| Compound | Case | Theory | Formation energy with Fermi level in mid gap [eV] |
|---|---|---|---|
| rhombohedral dysprosium oxide fluoride | hafnium substitutional on dysprosium (Hf_Dy), in the growth environment that most promotes this defect | r2SCAN with HSE06 band edges | -0.92 |